Calculated properties

1. CdSnZnO3 (P2_1/m): DFT (r2SCAN) volume of the conventional unit cell 167.6 Å³, number of atoms in the cell 12